Computed values

Formula & Space group & Functional & Result \\
\hline
CoB & Pnma, #62 & GGA-PBE & volume of the conventional unit cell (8 atoms) 61.87 Å³ \\
V$_{3}$Ge$_{5}$As & C2, #5 & r²SCAN & unit cell volume (18 atoms) 262.4 Å³; volume per atom 14.58 Å³ \\